Simulation summary

At the PBEsol+DMFT level, tetragonal NbCa$_{2}$O$_{4}$ (I4/mmm) shows an electronic heat capacity coefficient γ of 10.850 mJ/(mol K²).
At the PBEsol+DMFT level, the (11$\bar{2}$0) face of rhombohedral Fe$_{2}$LaSi (R$\bar{3}$m) (8.1 Å thick film) shows an electronic heat capacity coefficient γ of 70.72 mJ/(mol K²).
According to PBEsol+DMFT, monoclinic Al$_{8}$Pt$_{4}$IrCo (C2/m) (ε$_{biax}$ = -2.4% in the (010) plane) has an electronic heat capacity coefficient γ of 5.49 mJ/(mol K²).
At the PBEsol+DMFT level, orthorhombic Ga$_{2}$Rh$_{4}$Ba$_{2}$AsP (Amm2) shows an electronic heat capacity coefficient γ of 6.84 mJ/(mol K²).
According to PBEsol+DMFT, tetragonal PdPtNi$_{2}$ (P4/mmm) has an electronic heat capacity coefficient γ of 39.032 mJ/(mol K²).
At the PBEsol+DMFT level, Pb2CuO3 (Immm) shows an electronic heat capacity coefficient γ of 2.202 mJ/(mol K²).
According to PBEsol+DMFT, orthorhombic Co$_{2}$Ca$_{2}$SiN (Immm) (ε$_{biax}$ = -0.5% in the (010) plane) has an electronic heat capacity coefficient γ of 11.220 mJ/(mol K²).
According to PBEsol+DMFT, tetragonal Co$_{3}$W (I4/mmm) has an electronic heat capacity coefficient γ of 15.596 mJ/(mol K²).
According to PBEsol+DMFT, the (100) face of tetragonal SnPd$_{2}$Ti (I4/mmm) (4.3 Å thick film) has an electronic heat capacity coefficient γ of 7.708 mJ/(mol K²).
At the PBEsol+DMFT level, tetragonal InMnTi$_{2}$ (P4/mmm) shows an electronic heat capacity coefficient γ of 5.776 mJ/(mol K²).
At the PBEsol+DMFT level, La4AgPdNi6As8 (I-42m) shows an electronic heat capacity coefficient γ of 23.58 mJ/(mol K²).
At the PBEsol+DMFT level, Ti2Cu2C (R-3m) shows an electronic heat capacity coefficient γ of 7.465 mJ/(mol K²).